Within PBEsol, Ba2 Co1 Cu1 N1 in P4/mmm, No. 123 is found to have an elastic constant C33 of 258.4 GPa, an elastic constant C44 of 18.24 GPa, a Poisson's ratio (Hill average) of 0.289, a longitudinal speed of sound in a polycrystal of 4.133 km/s, a transverse speed of sound in a polycrystal of 2.251 km/s and an elastic Debye temperature of 266.9 K.
Within r2SCAN, Na4GeO3 in Cc is found to have an energy of formation of -1.58 eV/atom.